crystal	symmetry	experiment	method	mass per unit volume [g cm⁻³]	energy relative to competing phases [meV atom⁻¹]	cohesive energy (E_coh) [eV atom⁻¹]
orthorhombic perovskite KCdF₃	-	-	DFT-r2SCAN	4.28	-19	3.62
Cs₂Ag₂SnS₄	P4₂/mcm	Cs2Ag2SnS4 (orthorhombic): density 4.796 g/cm³ (calculated from X-ray cell)	DFT-r2SCAN	4.41	36	3.24